Computed values

NbMo3 (#10); PET-OMAD-S (machine-learned potential); conventional cell volume (Z = 1): 63.20 Å³
iridium; rSCAN; volume of the unit cell (4 atoms): 56.75 Å³
MgTa2C (#166); r2SCAN; conventional cell volume (hexagonal axes): 188.3 Å³; number of formula units Z: 3
Mg2YCo2 (#139); PBEsol; cell volume (Z = 2): 175.8 Å³; volume per atom: 17.58 Å³
Fe2CoPt2Ir3 (#25); CHGNet 0.3.0 (machine-learned potential); volume of the unit cell (Z = 1): 108.7 Å³
SrPb3S4 (#166); HSE06; conventional cell volume (hexagonal axes): 645.5 Å³; number of atoms in the cell: 24
quartz-type germanium(IV) oxide; PBEsol; cell volume V (Z = 3): 122.6 Å³
KCuF2 (#166); SevenNet-l3i5 (machine-learned potential); cell volume V (hexagonal axes, Z = 3): 255.9 Å³
Gd2N (#166); PBEsol; volume of the unit cell (hexagonal axes): 189.4 Å³; number of atoms in the cell: 9
TaNb7C8 (P2/m); PBEsol; volume of the conventional unit cell: 176.0 Å³; number of atoms in the cell: 16; volume per atom: 11.00 Å³
Ti4Co2Al3Ga3 (#139); PET-OMat-S (machine-learned potential); unit-cell volume: 350.1 Å³; number of atoms in the cell: 24
scandium orthoniobate (#88); SevenNet-0 (machine-learned potential); unit cell volume: 273.3 Å³; number of formula units Z: 4
NaLiAuF6 (#163); PBEsol; cell volume V (Z = 2): 240.4 Å³
Sr2HfTiO6 (#123); PBEsol; cell volume V: 128.3 Å³; number of atoms in the cell: 10
BaPdF5 (#15); r2SCAN; unit cell volume (28 atoms): 412.4 Å³
Hg2SeTe (#121); MACE-MPA-0 (machine-learned potential); unit-cell volume (32 atoms): 1089 Å³
LiKSO4 (#82); PBEsol; cell volume (Z = 2): 220.4 Å³
NiB2S2 (#156); PBE; cell volume V (5 atoms): 57.65 Å³
ScInAlN3 (#156); LDA; volume of the conventional unit cell: 62.39 Å³; number of formula units Z: 1
vacancy-ordered double perovskite Rb2SeBr6 (#225); LDA; cell volume: 1031 Å³; number of atoms in the cell: 36
NbMo (#166); MACE-MPA-0 (machine-learned potential); cell volume V (hexagonal axes, Z = 3): 103.5 Å³
Bi3InSeTe5 (Cm); LDA; unit cell volume (Z = 2): 613.4 Å³
Hf5In3 (#123); r2SCAN; cell volume (8 atoms): 174.7 Å³
PdIn (Pm-3m); revPBE+D3; unit cell volume: 34.08 Å³; number of atoms in the cell: 2
1T-Sc2CCl2 (#164); rVV10; unit-cell volume (5 atoms): 91.40 Å³
Mg2Ni7 (#12); r2SCAN; volume of the unit cell: 218.9 Å³; number of formula units Z: 2
burnt lime; PBEsol; unit-cell volume (Z = 4): 108.9 Å³
Zr4N3O (#65); HSE06; unit cell volume: 190.7 Å³; number of atoms in the cell: 16
Ti2PtSe2Te4 (#156); rev-vdW-DF2; volume of the unit cell: 226.4 Å³; number of atoms in the cell: 9
Ti7W6 (#166); PBEsol; cell volume (hexagonal axes): 647.1 Å³; number of atoms in the cell: 39
Ag2ClBr (P4/mmm); PET-OMAD-S (machine-learned potential); unit cell volume (4 atoms): 79.61 Å³
Ti3HfCP3 (#160); PET-OMat-S (machine-learned potential); volume of the unit cell (hexagonal axes, Z = 3): 353.1 Å³; volume per atom: 14.71 Å³